First-principles data

Crystal	Symmetry	Functional	Width of hyperbolic range [eV]	Mean interband ε2 from 800 to 2500 nm
Mg4Ga	Imma, #74	DFT-r2SCAN	0.00	75